lithium thorium silver arsenide LiThAgAs$_{2}$ (P3m1, no. 156)
functional: r2SCAN meta-GGA
magnetic moment per formula unit: 0.00 μB

rubidium chromium vanadium oxide RbCrV$_{2}$O$_{7}$ (P2/c, no. 13)
functional: r²SCAN+U
remark: the magnetic order is undecided
magnetic moment: 3.00 μB/formula unit